| compound | space group | method | r2SCAN harmonic phonon heat capacity at 298 K [J/(mol K)] |
|---|---|---|---|
| Ti5O | C2/c | r2SCAN, harmonic, at constant volume | 129.0 |
| YPt2Zn3 | P6/mmm | r2SCAN, harmonic, at constant volume | 144.0 |